YSc₃Ag₄ (space group P4/mmm) | r2SCAN meta-GGA | bulk modulus: 84 GPa
Li₃FeO₄ (space group P2/c) | r2SCAN+U | elastic constant (C46): -21.4 GPa
monoclinic Zn₃Mo₂O₉(001) covered by cubic BaSe(100) | r2SCAN+rVV10 | work of separation: 0.703 J/m² | shortest distance across: 2.39 Å | interface dipole: -1.07 eV
BaCaHgP₂ (space group Cmc2₁) | r2SCAN+rVV10 | field gradient Vzz (Ba): 4.97 ×10²¹ V/m² | field gradient's asymmetry (Ba): 0.89 | quadrupole coupling size (Ba): 28.4 MHz | highest NQR line (Ba): 15.9 MHz | field gradient Vzz (Ca): 1.13 ×10²¹ V/m² | field gradient's asymmetry (Ca): 0.47
C₁₂H₁₄CuN₄O₅ (space group C2) | HSE06 hybrid DFT | calculated least direct gap: 3.40 eV
strontium selenite (SrSeO₃) (space group P2₁/m), self-trapped electron polaron | r2SCAN meta-GGA | trapping energy: 0.86 eV | level below conduction band: 2.24 eV | distortion energy: 1.38 eV
SrCu₂Au₄ (space group I4/mmm) | r2SCAN meta-GGA | unscreened plasma energy of free electrons: 5.33 eV | least unscreened plasma energy over polarisations: 4.94 eV | plasmonic quality −ε1/ε2 at 633 nm: 0.89 | sunlight absorbed by an opaque piece: 34 % | daylight through a 10 nm film: 32 % | width of hyperbolic range: 0.00 eV
La₂Au₂Ga (space group P4/mbm) | r2SCAN meta-GGA | states at the Fermi level per eV per atom of its element (La 5d): 0.87 | states at the Fermi level per eV per atom of its element (La 4f): 0.11 | states at the Fermi level per eV per atom of its element (Au 5d): 0.060 | states at the Fermi level per eV per atom of its element (Ga 4s): 0.030 | states at the Fermi level per eV per atom of its element (Ga 4p): 0.62
BaMg₆Ag₃Au (space group P6̄m2) | DFT-LDA | density of states within about 0.4 eV of the Fermi level: 0.524 states/eV per atom
MoMnFeGa (space group F4̄3m) | r2SCAN meta-GGA | formation energy: 0.10 eV/atom
rorisite (CaClF) (space group P4/nmm) | HSE06 hybrid DFT | calculated band gap: 7.29 eV
Mg₂Ag₉Zn (space group P4/mmm) | r2SCAN meta-GGA | nearest neighbours (Ag–Ag): 2.85 Å | nearest neighbours (Ag–Zn): 2.85 Å | nearest neighbours (Mg–Ag): 2.90 Å
pyrochlore samarium stannate, at a temperature of 300 K | r2SCAN meta-GGA | frequency below which heat is carried in 100 nm grains (50%): 68 cm-1 | frequency below which heat is carried in 100 nm grains (90%): 237 cm-1
Ag₂CdSiTe₄ (space group I4̄2m), strontium on the silver site | HSE06 hybrid DFT | transition level above valence band (+1/0): 1.10 eV | transition level below conduction band (+1/0): 0.01 eV
39ZrO₂–35.2TiO₂–14.5Al₂O₃–11.3Lu₂O₃ glass (mol%) | r2SCAN with HSE06's shift (remark: a learned potential made the glass) | calculated Tauc gap: 4.374 eV | refractive index at 633 nm: 2.084
La₅AgSn₂ (space group I4/mmm) | r2SCAN meta-GGA | permittivity at 633 nm (ε1): -6.2 | permittivity at 633 nm (ε2): 19